Simulation summary

At the r²SCAN level, BaPt2S3 in P4_12_12 (remark: signs depend on the cell's orientation) shows a d14 of -0.1 pC/N.

According to r²SCAN+rVV10 and r²SCAN, Ba2BiAlSe5 in Cmc2_1 (remark: signs depend on the cell's orientation) has a d15 of 7.2 pC/N, a d24 of 0.1 pC/N, a d31 of 1.0 pC/N, a d32 of 10.2 pC/N and a d33 of -8.8 pC/N.